Calculated properties

Crystal	Symmetry	Functional	Result
ordered In0.5Al0.5As	R3m	r²SCAN and r²SCAN+rVV10	n (E ⊥ c) 3.125; refractive index for light polarized along the c axis 3.146
Ge2P2S6	Pc	r²SCAN and r²SCAN+rVV10	refractive index with the optical electric field at polar angle 23° from the z-axis and azimuthal angle 0° from the x-axis 2.405; refractive index for polarisation parallel to the b-axis 2.456; refractive index with the optical electric field at polar angle 67° from the z-axis and azimuthal angle 180° from the x-axis 2.681
GaCd2AgSe4	I-42m	DFT (r2SCAN)	n (E ⊥ c) 2.662; refractive index for light polarized along the c axis 2.645
AsS2	P2_1	DFT (r2SCAN)	refractive index for polarisation parallel to the b-axis 2.587; refractive index with the optical electric field at polar angle 89° from the z-axis and azimuthal angle 180° from the x-axis 2.732; refractive index with the optical electric field at polar angle 1° from the z-axis and azimuthal angle 0° from the x-axis 2.842